When HfPtGe [P6̄2m, No. 189] is calculated with hybrid DFT (HSE06) (remark: doubtful: it includes the strain energy of another functional's geometry), the energy per atom referenced to the F4̄3m structure is 132.3 meV per atom.